- YScCr2O6 in R3: r²SCAN+U E_above_hull 63 meV atom⁻¹, volumetric mass density 5.07 g/cc